Simulation summary

crystal, space group, theory, result
Ba₂O₆ReTb, Fm3̄m, r²SCAN, elastic constant (C11) 267 GPa; elastic constant (C12) 99.7 GPa; elastic constant (C44) 59.6 GPa
Zr3VPd12, P4/mmm, r²SCAN, elastic constant (C11) 272 GPa; elastic constant (C12) 139 GPa; elastic constant (C13) 139 GPa; elastic constant (C33) 269 GPa; elastic constant (C44) 106 GPa; elastic constant (C66) 107 GPa
Ir₆Mg₅Sn, Cmmm, r²SCAN, elastic constant (C44) 113 GPa; elastic constant (C55) 113 GPa; elastic constant (C66) 67.2 GPa
AgInLaSr, F4̄3m, r²SCAN, elastic constant (C11) 53.7 GPa; elastic constant (C12) 36.4 GPa; elastic constant (C44) 26.2 GPa
HfGe, Cmcm, r²SCAN, elastic constant (C11) 209 GPa; elastic constant (C12) 72.7 GPa; elastic constant (C13) 120 GPa; elastic constant (C22) 279 GPa; elastic constant (C23) 77.8 GPa; elastic constant (C33) 197 GPa
AsSSc₄Se₂, P2/m, r²SCAN, elastic constant (C44) 72.5 GPa; elastic constant (C55) 72.5 GPa; elastic constant (C66) 55.7 GPa; elastic constant (C15) -22.6 GPa; elastic constant (C25) 22.9 GPa; elastic constant (C35) 0.1 GPa
MgPdZn, Cmcm, r²SCAN, elastic constant (C11) 121 GPa; elastic constant (C12) 89.1 GPa; elastic constant (C13) 97.8 GPa; elastic constant (C22) 148 GPa; elastic constant (C23) 66.5 GPa; elastic constant (C33) 134 GPa
B₆Nb₂Ti₂V, Cmmm, r²SCAN, elastic constant (C11) 576 GPa; elastic constant (C12) 99.3 GPa; elastic constant (C13) 137 GPa; elastic constant (C22) 525 GPa; elastic constant (C23) 133 GPa; elastic constant (C33) 461 GPa
CuY₂Zn, Fm3̄m, r²SCAN, elastic constant (C11) 106 GPa; elastic constant (C12) 50.7 GPa; elastic constant (C44) 39.1 GPa
turquoise (CuAl₆(PO₄)₄(OH)₈·4H₂O), -, r²SCAN, elastic constant (C11) 154 GPa; elastic constant (C12) 49.1 GPa; elastic constant (C13) 47.8 GPa; elastic constant (C22) 174 GPa; elastic constant (C23) 50.2 GPa; elastic constant (C33) 196 GPa
AlCrO₆Sc₂, R3, r2SCAN+U, elastic constant (C15) -12.3 GPa
Mg₂Si₁₀Sr₁₁, C2/m, r²SCAN, elastic constant (C11) 81.4 GPa; elastic constant (C12) 22.6 GPa; elastic constant (C13) 24.7 GPa; elastic constant (C22) 89.5 GPa; elastic constant (C23) 22.4 GPa; elastic constant (C33) 84.0 GPa